First-principles data

With DFT-r2SCAN, we obtain for FeIr (space group P-6m2) a largest atomic moment of 2.97 μB, a magnetisation of 0.00 T, a size of the spin polarisation at Fermi level of 0.00 % and a lead of parallel spins over the best other order of -216 meV per magnetic atom.